Simulation summary

Crystal	Space group	Functional	Result
Al4CaS7	Pmn2_1, no. 31	r²SCAN	cell volume V 574.3 Å³; number of formula units Z 2; volume per atom 23.93 Å³
As5Ga6P	Cm, no. 8	GGA-PBEsol	cell volume 533.0 Å³; number of formula units Z 2; volume per atom 22.21 Å³
TaHfCN	Pmm2	MACE-MPA-0 (machine-learned potential)	unit-cell volume (8 atoms) 94.57 Å³
FeO7Pb2Si2	P-42_1m, no. 113	PBE+U	cell volume (24 atoms) 363.6 Å³
Cs3ReO4	I-42m	GGA-PBEsol	unit-cell volume (Z = 2) 373.9 Å³; volume per atom 23.37 Å³
KP2Ru2	I4/mmm, no. 139	r²SCAN+rVV10	unit-cell volume (10 atoms) 196.7 Å³
Al2AsSb	P-4m2, no. 115	PET-OMat-S+D3(BJ) (machine-learned potential)	unit cell volume 103.4 Å³; number of atoms in the cell 4; volume per atom 25.85 Å³
WCo5Ga4	P4/mmm	r²SCAN	unit-cell volume (Z = 1) 120.3 Å³; volume per atom 12.03 Å³
CGeN8Si2Sn2	Pm, no. 6	GGA-PBE	unit-cell volume (14 atoms) 169.4 Å³; volume per atom 12.10 Å³
Al5Ga2IrO12	P-1, no. 2	HSE	unit cell volume 398.0 Å³; number of atoms in the cell 40; volume per atom 9.950 Å³
Ba2BiO2SbTe3	Cm, no. 8	r²SCAN	unit cell volume (18 atoms) 547.4 Å³
Ti2Ru3Ga	P-3m1	GGA-PBEsol	cell volume (12 atoms) 166.0 Å³
Ca2CuO3	Immm, no. 71	GGA-PBEsol	unit cell volume 146.5 Å³; number of formula units Z 2
Ir5MoPt3	Imm2, no. 44	r²SCAN	unit cell volume 263.9 Å³; number of formula units Z 2
HfO5W	Pm, no. 6	GGA-PBE	unit cell volume 97.36 Å³; number of formula units Z 1
Ge3Si4Sn3	R3m, no. 160	r²SCAN	volume of the unit cell (hexagonal axes, 30 atoms) 752.3 Å³
hexagonal Laves phase Os2Y	-	HSE	volume of the unit cell 212.3 Å³; number of atoms in the cell 12
BrEuH	P4/nmm, no. 129	GGA-PBEsol	cell volume V 116.2 Å³; number of formula units Z 2
Ge4S2SeTe	Pm, no. 6	rev-vdW-DF2	unit cell volume 188.2 Å³; number of formula units Z 1; volume per atom 23.53 Å³
low-temperature GaLiO6Si2 clinopyroxene	-	r²SCAN	conventional cell volume 403.2 Å³; number of atoms in the cell 40; volume per atom 10.08 Å³
CaCuIrLa	Amm2, no. 38	r²SCAN	volume of the conventional unit cell 188.2 Å³; number of atoms in the cell 8; volume per atom 23.52 Å³
KBr2Cl	P4/mmm	GGA-PBEsol	conventional cell volume 152.9 Å³; number of atoms in the cell 4
Ag2CdGeTe4	I-4, no. 82	r²SCAN+rVV10	cell volume V 506.7 Å³; number of formula units Z 2; volume per atom 31.67 Å³
AlRbSi	P-6m2, no. 187	rSCAN	cell volume V (Z = 1) 90.98 Å³; volume per atom 30.33 Å³